Simulation summary

GGA-PBE gives Li3Ni3AgO8 (space group R-3m, rhombohedral) (at 5 GPa) a density of states within about 0.4 eV of the Fermi level of 0.474 states/eV per atom, a spin polarisation near the Fermi level of 43.28 % and a largest spin moment on one atom of 0.614 μB. r²SCAN gives N-wollastonite (YSiO2N) (space group C2/c, monoclinic) an energy of formation of -2.88 eV/atom. r²SCAN+D4 predicts that SbNF8 (space group Cm, monoclinic) has a density of 3.16 g/cm³. PET-OMat-S (machine-learned potential) predicts that MoGeSi (space group Fdd2) (remark: without LO-TO splitting) has a top optical phonon of 364 cm-1.